Calculated properties

r2SCAN+rVV10 gives Ca$_{3}$Al$_{2}$P$_{4}$ in C2/c a cell volume V (36 atoms) of 793.8 Å³. r2SCAN predicts that Sr$_{2}$ScAlO$_{5}$ in Ima2 has a cell volume V (36 atoms) of 494.6 Å³. optB86b-vdW gives Ge$_{2}$Se$_{3}$ in P2$_{1}$/c a cell volume V of 521.4 Å³ and a number of formula units Z of 4. PBEsol gives kotulskite (PdTe) in P63/mmc a cell volume V of 84.09 Å³ and a number of atoms in the cell of 4. r2SCAN predicts that HfAu$_{2}$Cu in P4/mmm has a cell volume V (Z = 1) of 67.22 Å³ and a volume per atom of 16.81 Å³. r2SCAN gives Y$_{3}$PdCu$_{2}$ in P4/mmm a cell volume V (6 atoms) of 126.1 Å³. r2SCAN gives La$_{6}$BiO$_{12}$ in R$\bar{3}$ a cell volume V (hexagonal axes) of 943.9 Å³ and a number of atoms in the cell of 57. EAM (force field) gives TaNiAl$_{2}$ in I$\bar{4}$m2 (remark: doubtful: it relaxed to a cell whose proportions differ from the given one's by over 8%) a cell volume V of 121.4 Å³, a number of formula units Z of 2 and a volume per atom of 15.17 Å³. r2SCAN predicts that phi-AgIn2 in I4/mcm has a cell volume V of 269.0 Å³ and a number of formula units Z of 4. PET-OMat-S (machine-learned potential) predicts that Mn$_{2}$RuSn in F$\bar{4}$3m has a cell volume V of 246.7 Å³ and a number of atoms in the cell of 16. PET-MAD-S 1.6 (machine-learned potential) predicts that SrTiO$_{3}$ in Amm2 has a cell volume V (10 atoms) of 119.5 Å³. PBE predicts that In$_{2}$Ga$_{3}$P$_{5}$ in C2 has a cell volume V of 458.8 Å³ and a number of formula units Z of 2. r2SCAN gives CaGaSb2 in Pmc21 a cell volume V (Z = 8) of 949.8 Å³. PBE+U gives NiSn3O2F10 in C2/m a cell volume V of 435.2 Å³ and a number of atoms in the cell of 32. PBEsol gives CaMg$_{2}$CdTe$_{3}$Se in Cmcm a cell volume V of 842.7 Å³ and a number of formula units Z of 4. r2SCAN predicts that Mo$_{6}$PtGa in Pm$\bar{3}$ has a cell volume V of 122.3 Å³ and a number of formula units Z of 1. r2SCAN predicts that CuFe$_{2}$Ge$_{2}$N$_{5}$ in C2 has a cell volume V of 223.6 Å³ and a number of atoms in the cell of 20. PET-OMat-S (machine-learned potential) predicts that ScPdCuNi$_{3}$ in R3m has a cell volume V (hexagonal axes, 18 atoms) of 236.0 Å³. PBEsol gives MnPdNi$_{6}$ in P$\bar{6}$m2 a cell volume V of 90.20 Å³ and a number of atoms in the cell of 8. r2SCAN gives Te in R$\bar{3}$ (remark: doubtful: two programs disagree under PBEsol) a cell volume V (hexagonal axes) of 663.6 Å³ and a number of atoms in the cell of 18. HSE06 predicts that NbSe$_{2}$ in P6$_{3}$/mmc has a cell volume V (Z = 2) of 154.3 Å³. SevenNet-0 (machine-learned potential) predicts that YZrNO$_{2}$ in I2$_{1}$2$_{1}$2$_{1}$ has a cell volume V of 274.2 Å³ and a number of formula units Z of 4. PBEsol gives ordered In$_{0.5}$Al$_{0.5}$P in P3m1 a cell volume V of 91.24 Å³, a number of atoms in the cell of 4 and a volume per atom of 22.81 Å³. PBE gives ZrSSe in I2$_{1}$2$_{1}$2$_{1}$ a cell volume V (Z = 4) of 420.6 Å³.